Computed values

Crystal & Symmetry & Functional & Remark & Result \\
\hline
FeCoMn$_2$ & #216 & r²SCAN+rVV10 & doubtful & volume of the unit cell (16 atoms) 206.2 Å³; volume per atom 12.88 Å³ \\
Ba2ScTiO6 & Fm-3m & TM & - & unit cell volume 547.7 Å³; number of formula units Z 4; volume per atom 13.69 Å³ \\
HfGe2N4 & C2/m & DFT-r2SCAN & - & cell volume 333.8 Å³; number of formula units Z 4 \\
Hf$_2$TiSe$_6$ & #148 & rev-vdW-DF2 & - & unit-cell volume (hexagonal axes, 27 atoms) 640.6 Å³ \\
C$_{18}$H$_{18}$O$_6$Zn & #5 & r²SCAN+rVV10 & - & cell volume (Z = 2) 786.0 Å³ \\
Y$_2$Sc$_5$N$_7$ & #71 & MACE-MPA-0 (machine-learned potential) & - & volume of the conventional unit cell (Z = 2) 351.1 Å³ \\
MoNiGe & #62 & PET-OMat-S (machine-learned potential) & - & cell volume 163.5 Å³; number of atoms in the cell 12 \\
Mg5InGa & P4/mmm & DFT-r2SCAN & - & cell volume V 157.0 Å³; number of formula units Z 1 \\
V$_3$PdSb$_3$ & #15 & r²SCAN+rVV10 & - & unit cell volume (Z = 8) 1076 Å³ \\
Y$_7$InTa$_{24}$N$_{48}$ & #8 & r²SCANh & - & cell volume V (160 atoms) 1805 Å³ \\
In$_3$Al$_3$N$_5$P & #156 & DFT-PBEsol & - & volume of the unit cell 168.4 Å³; number of formula units Z 1 \\
SrEu$_4$Mg & #123 & DFT-PBEsol & - & unit-cell volume (Z = 1) 225.2 Å³; volume per atom 37.53 Å³ \\
Sb$_4$SeTe$_5$ & #44 & SevenNet-l3i5 (machine-learned potential) & - & unit cell volume 629.9 Å³; number of formula units Z 2 \\
Sr2ZrPt3Sb4 & P-4m2 & LDA+SOC & - & unit cell volume 231.8 Å³; number of atoms in the cell 10 \\
Mg5In2Si2 & Cmce & DFT-r2SCAN & - & unit cell volume 761.8 Å³; number of atoms in the cell 36; volume per atom 21.16 Å³ \\
Co2Au3In2Bi & Pmm2 & PET-OMat-S (machine-learned potential) & - & unit cell volume (Z = 1) 157.1 Å³ \\
AgO & #88 & DFT-PBEsol & - & volume of the unit cell (32 atoms) 421.1 Å³; volume per atom 13.16 Å³ \\
CsCrAs$_2$O$_7$ & #2 & PBE+U & - & unit cell volume 353.3 Å³; number of formula units Z 2 \\
SnGeSi$_6$ & #8 & PET-MAD-S 1.6 (machine-learned potential) & - & conventional cell volume 352.5 Å³; number of formula units Z 2 \\
CdIn2PbO6 & R3 & DFT-r2SCAN & - & unit cell volume (hexagonal axes, 30 atoms) 399.5 Å³ \\
ordered Sn$_{0.25}$Si$_{0.75}$ & #12 & DFT-r2SCAN & - & unit cell volume (16 atoms) 372.5 Å³ \\
Li4Zn4As3P & P-43m & DFT-PBE & - & unit cell volume 207.0 Å³; number of atoms in the cell 12 \\
Ag$_3$Cl$_3$F & #63 & r²SCAN+rVV10 & - & unit cell volume 573.7 Å³; number of formula units Z 4; volume per atom 20.49 Å³ \\
TaAl$_{12}$ & #204 & MACE-MPA-0 (machine-learned potential) & - & unit cell volume (Z = 2) 437.7 Å³ \\